We ran r2SCAN on Ga₅NiY (P4/mmm) and found that its colour CIELAB (L*) is 82, its colour CIELAB (a*) is -2, its colour CIELAB (b*) is -2 and its colour CIELAB (C*) is 2.
We ran r2SCAN on Zr2WB6 (P6/mmm) and found that its colour CIELAB (L*) is 76, its colour CIELAB (a*) is 3, its colour CIELAB (b*) is 9 and its colour CIELAB (C*) is 10.
When Al₄ZnCu₅ (P4/mmm) is calculated with r2SCAN, the colour CIELAB (L*) is 89, the colour CIELAB (a*) is -1, the colour CIELAB (b*) is 0.00 and the colour CIELAB (C*) is 1.
When Bi₅Sn₄Ba₂ (C2/m) is calculated with r²SCAN+rVV10, the colour CIELAB (L*) is 84, the colour CIELAB (a*) is 0.00, the colour CIELAB (b*) is 2 and the colour CIELAB (C*) is 2.
When ReMoTi (Cmcm) is calculated with r2SCAN, the colour CIELAB (L*) is 80, the colour CIELAB (a*) is 1, the colour CIELAB (b*) is 1 and the colour CIELAB (C*) is 2.
When AlHoGe (Cmcm) is calculated with r2SCAN, the colour CIELAB (L*) is 77, the colour CIELAB (a*) is 3, the colour CIELAB (b*) is -1 and the colour CIELAB (C*) is 3.
When Al₂Ga₈NiLa₃ (Pmmm) is calculated with r2SCAN, the colour CIELAB (L*) is 78, the colour CIELAB (a*) is -1, the colour CIELAB (b*) is 2 and the colour CIELAB (C*) is 2.
We ran r2SCAN on LaY2Al (P4/mmm) and found that its colour CIELAB (L*) is 79, its colour CIELAB (a*) is 1, its colour CIELAB (b*) is -5 and its colour CIELAB (C*) is 6.
We ran r2SCAN on Ga₃AuCa₂ (Cm) and found that its colour CIELAB (L*) is 80, its colour CIELAB (a*) is -1, its colour CIELAB (b*) is -1 and its colour CIELAB (C*) is 1.
We ran r2SCAN on Al₆ZnPdBa₂ (R3̄m) and found that its colour CIELAB (L*) is 81, its colour CIELAB (a*) is -3, its colour CIELAB (b*) is 0.00 and its colour CIELAB (C*) is 3.
We ran r2SCAN on Al₄Ir₂Ca (Pnma) and found that its colour CIELAB (L*) is 81, its colour CIELAB (a*) is 3, its colour CIELAB (b*) is 3 and its colour CIELAB (C*) is 4.
When AlAu₂Mg₃Ca₂ (Cm) is calculated with r2SCAN, the colour CIELAB (L*) is 82, the colour CIELAB (a*) is 2, the colour CIELAB (b*) is -2 and the colour CIELAB (C*) is 2.
When Ga₃La₇N₂ (Cmmm) is calculated with r2SCAN, the colour CIELAB (L*) is 80, the colour CIELAB (a*) is 0.00, the colour CIELAB (b*) is 6 and the colour CIELAB (C*) is 6.
We ran r2SCAN on ZrYAs (I4/mmm) and found that its colour CIELAB (L*) is 73, its colour CIELAB (a*) is 2, its colour CIELAB (b*) is 3 and its colour CIELAB (C*) is 3.
When CoCaSi (P4/nmm) is calculated with r²SCAN+rVV10, the colour CIELAB (L*) is 72, the colour CIELAB (a*) is 4, the colour CIELAB (b*) is 13 and the colour CIELAB (C*) is 14.
When SnAu₈Pd₂ (C2/m) is calculated with r2SCAN, the colour CIELAB (L*) is 83, the colour CIELAB (a*) is 0.00, the colour CIELAB (b*) is 7 and the colour CIELAB (C*) is 7.